[r2SCAN] intermetallic Sr4AuZn3 [Pmm2]: energy above hull (E_hull) = 5 meV per atom, cohesion energy = 2.24 eV/atom, density of states at the Fermi level = 0.75 per eV per atom, unrenormalized Sommerfeld coefficient γ_0 = 14.08 mJ/(mol K²), mass per unit volume = 5.00 g cm⁻³, E_form (SOC) = -0.363 eV/atom